Calculated properties

DFT (r2SCAN) run on Li₂NpN₂ (P-3m1, trigonal), recoil-free γ-ray resonance absorption by neptunium-237 finished: isomer shift against NpAl2 (Np) = -10 mm/s